At the r2SCAN meta-GGA level, Ba2Pt6SnSb [C2/m] shows a reflectance (450 nm) of 53 %, a reflectance (550 nm) of 54 %, a reflectance (633 nm) of 54 % and a reflectance (650 nm) of 54 %.